First-principles data

When A15 ReMo3 is calculated with PBE, the unit cell volume is 125.8 Å³ and the number of formula units Z is 2.
We ran r²SCAN+D3 on orthorhombic perovskite GaNdO3 and found that its unit cell volume is 229.4 Å³ and its number of formula units Z is 4.
We ran LDA on Ta2CoAl3 in R-3m and found that its unit cell volume (hexagonal axes, 18 atoms) is 253.3 Å³.
We ran r2SCAN on Ru6LaGe3Si in P-6m2 and found that its unit cell volume is 170.9 Å³ and its number of formula units Z is 1.
When CrWB2 in I41md is calculated with SevenNet-l3i5 (machine-learned potential), the unit cell volume (Z = 4) is 152.6 Å³.
We ran r2SCAN on Ga2InSbAs2 in P3m1 and found that its unit cell volume (6 atoms) is 160.4 Å³ and its volume per atom is 26.74 Å³.
We ran HSE06 on Ni4ZnO8 in R-3m and found that its unit cell volume (hexagonal axes) is 410.7 Å³ and its number of formula units Z is 3.
When TiTaC2 in R-3m is calculated with LDA, the unit cell volume (hexagonal axes, Z = 3) is 122.6 Å³.
We ran LDA on Mo2NbC2N in Amm2 and found that its unit cell volume is 123.3 Å³, its number of atoms in the cell is 12 and its volume per atom is 10.27 Å³.
We ran Stillinger-Weber (force field) on Zn3CdSe2Te2 in Pm and found that its unit cell volume is 214.1 Å³, its number of formula units Z is 1 and its volume per atom is 26.77 Å³.
When AlGa2As3 in I-4m2 is calculated with PBE, the unit cell volume (12 atoms) is 284.2 Å³.
When Li3Rb2CsSb2 in R-3m is calculated with r2SCAN, the unit cell volume (hexagonal axes) is 894.7 Å³ and the number of formula units Z is 3.
We ran r2SCAN on TaFeO4 in Cm and found that its unit cell volume (Z = 6) is 455.4 Å³.
We ran PBEsol on PbGe2Si3N8 in Pm and found that its unit cell volume is 167.1 Å³ and its number of formula units Z is 1.
We ran r2SCAN on Sn4PdNi in P4/mmm and found that its unit cell volume (6 atoms) is 128.4 Å³.
When La3Re5O22 in R-3 is calculated with r²SCAN0, the unit cell volume (hexagonal axes) is 1463 Å³ and the number of atoms in the cell is 90.
When WTi in P21/m is calculated with PBEsol, the unit cell volume is 62.95 Å³ and the number of formula units Z is 2.
When AuCuO2 in R-3m is calculated with PBEsol, the unit cell volume (hexagonal axes, 12 atoms) is 168.1 Å³ and the volume per atom is 14.01 Å³.
When Ba2O3 in C2/m is calculated with r2SCAN, the unit cell volume is 2965 Å³ and the number of formula units Z is 32.
When rock-salt CsCl in Fm-3m is calculated with PBEsol, the unit cell volume is 327.3 Å³ and the number of atoms in the cell is 8.
We ran r²SCANh on Sn5Al12CdO24 in Pm and found that its unit cell volume is 599.8 Å³, its number of formula units Z is 1 and its volume per atom is 14.28 Å³.
We ran OFR2 on BaTlO6I in P312 and found that its unit cell volume is 149.0 Å³ and its number of atoms in the cell is 9.
When HfTaMoSi6 in P2 is calculated with SevenNet-0 (machine-learned potential), the unit cell volume (9 atoms) is 132.4 Å³ and the volume per atom is 14.72 Å³.
We ran MS1 on Cu2Ag in Immm and found that its unit cell volume is 79.28 Å³ and its number of formula units Z is 2.
When Nb4Ta4SnO21 in P2/c is calculated with r2SCAN, the unit cell volume (60 atoms) is 738.6 Å³.
When CdS in R-3m is calculated with HSE06+D3, the unit cell volume (hexagonal axes) is 285.6 Å³ and the number of atoms in the cell is 12.
When Xe in P63/mmc is calculated with LDA, the unit cell volume (2 atoms) is 99.35 Å³.
We ran r2SCAN on NaSc2PaO6 in R3 and found that its unit cell volume (hexagonal axes) is 392.1 Å³ and its number of formula units Z is 3.
We ran GFN1-xTB (tight binding) on AlIn4N5 in R3m and found that its unit cell volume (hexagonal axes) is 490.8 Å³ and its number of formula units Z is 3.
When Hf3ZrN4 in Pm-3m is calculated with PBE, the unit cell volume is 94.53 Å³, the number of atoms in the cell is 8 and the volume per atom is 11.82 Å³.
When Li2Cs3Cl5 in P-4m2 is calculated with r2SCAN, the unit cell volume is 586.6 Å³, the number of formula units Z is 2 and the volume per atom is 29.33 Å³.
We ran PBEsol on AgAu7Ni5Sb3 in Amm2 and found that its unit cell volume (32 atoms) is 516.1 Å³.